Calculated properties

According to r2SCAN meta-GGA, the (24-1) surface of Sc4N (space group C2/c) (remark: on (24−1), next to Sc) has an adsorption energy ΔE_ads of H₂ dissociated into neighboring fragments, calculated with r2SCAN of -1.75 eV.